Computed values

tetragonal KBa4Bi3O (space group I4/mcm, #140) was studied in r²SCANh, where its total magnetic moment equals 0.00 μB per formula unit. Within r2SCAN meta-GGA, tetragonal YbNi4P2 (space group P42/mnm, #136) is found to have a total spin moment of 0.00 μB/formula unit.